{"formula": "Ni₃Rh", "sg": "Pmmn, #59", "xc": "r²SCAN", "remark": "another spin order may be lower", "magnetic moment [μB per formula unit]": 3.49}